SrTiO₃ in I4/mcm, Cuᵢ diffusion, tetragonal, q=+1; HSE06 hybrid DFT; 3D migration barrier: 1.15 eV
Al₂O₃ in C2/m, Geᵢ diffusion, θ-phase, q=0; HSE06 hybrid DFT; migration barrier along [0 1 0]: 0.42 eV